First-principles data

| compound | symmetry | functional | result |
|---|---|---|---|
| ordered Mg0.8Zn0.2O | No. 63 | HSE06 | cell volume 375.2 Å³; number of atoms in the cell 40 |
| Au2RuZr | No. 123 | PET-OMat-S (machine-learned potential) | cell volume (Z = 1) 68.69 Å³ |
| W2SSe3 | Pmm2 | r2SCAN+rVV10 | cell volume (12 atoms) 241.5 Å³ |
| ReWSe4 | No. 187 | PBE+D3(BJ) | cell volume 117.9 Å³; number of formula units Z 1 |
| Fe2La2S5 | No. 4 | PBE | cell volume (18 atoms) 365.6 Å³; volume per atom 20.31 Å³ |
| ordered Cd0.25Hg0.75Te0.25S0.25Se0.5 | No. 38 | Stillinger-Weber (force field) | cell volume 457.4 Å³; number of atoms in the cell 16 |
| Cs7O2Te | No. 139 | r2SCAN+rVV10 | cell volume (Z = 2) 1000 Å³ |
| AgIr | No. 65 | PBEsol | cell volume 61.39 Å³; number of formula units Z 2; volume per atom 15.35 Å³ |
| Zn6ZrO8 | Fm-3m | optPBE-vdW | cell volume 676.6 Å³; number of atoms in the cell 60; volume per atom 11.28 Å³ |
| Sc2Sr3TeO9 | No. 164 | r2SCAN | cell volume (Z = 1) 198.0 Å³ |
| Ag2S | Pn-3m | MACE-MPA-0 (machine-learned potential) | cell volume (6 atoms) 163.0 Å³ |
| monazite-type anhydrous calcium sulfate | - | r2SCAN+rVV10 | cell volume 280.1 Å³; number of formula units Z 4 |